First-principles data

At the PET-OMAD-S (machine-learned potential) level, ordered Nb0.25Ta0.75Si (Pmmm) shows a cell volume of 123.5 Å³ and a number of atoms in the cell of 8.